Formula & Symmetry & Theory & Spin polarisation of current [%] \\
\hline
Ru₃MgLa₂Sr₂O₁₂ & P1 & r²SCAN & -100 \\
Rb2Ni3InF12 & R-3m & r2SCAN+U & 100 \\
Cu₃O₂AsF₆ & C2/m & r2SCAN+U+rVV10 & -100 \\
Th₂Ce₃O₉ & Cm & r2SCAN+U & 100 \\
C26H18Mn4N20O10 & P-1 & r2SCAN+rVV10 & 93 \\